* orthorhombic AgPdO$_{2}$ (space group Pmna, #53): DFT (r2SCAN) EFG V$_{zz}$ (Ag) -5.68 ×10²¹ V/m², silver electric field gradient (EFG) asymmetry parameter 0.90, EFG V$_{zz}$ (O) 3.11 ×10²¹ V/m², oxygen electric field gradient (EFG) asymmetry parameter 0.37, magnitude of e²qQ/h at the O site 1.92 MHz, highest pure quadrupole resonance frequency of oxygen 0.562 MHz
* monoclinic NaSCN·2H$_{2}$O (space group C2/c, #15), n-type carriers: HSE06 with spin–orbit coupling thermopower S with 1e+18 carriers/cm³ at 900 K -620 μV K⁻¹, thermopower S with 1e+19 carriers/cm³ at 900 K -423 μV K⁻¹, thermopower S with 1e+20 carriers/cm³ at 900 K -236 μV K⁻¹, thermopower S with 1e+21 carriers/cm³ at 900 K -101 μV K⁻¹